According to r²SCAN, orthorhombic Mg3ZnSeS2Te in Pmm2 has a unit cell volume of 200.1 Å³ and a number of formula units Z of 1. At the r2SCAN+rVV10 level, hexagonal LaGdH2Cl4 in P-6m2 shows a volume of the unit cell of 170.8 Å³ and a number of formula units Z of 1. At the PBE level, PtCo2NiSi8 in R3m shows a unit-cell volume (hexagonal axes, Z = 3) of 496.8 Å³ and a volume per atom of 13.80 Å³. At the PBEsol level, periclase (MgO) shows a unit cell volume of 74.60 Å³, a number of formula units Z of 4 and a volume per atom of 9.325 Å³. At the r²SCAN level, cubic barium palladium tungsten oxide Ba2PdWO6 in Fm-3m shows a volume of the conventional unit cell (Z = 4) of 564.4 Å³ and a volume per atom of 14.11 Å³. At the RPBE level, TaGeSi in I4mm shows a unit-cell volume of 95.41 Å³ and a number of formula units Z of 2. At the r²SCAN level, bromargyrite (AgBr) shows a conventional cell volume of 194.3 Å³ and a number of atoms in the cell of 8. According to HSE06, orthorhombic Sc-Ir-Al compound Sc2Ir2Al in Immm has a unit-cell volume (10 atoms) of 176.3 Å³.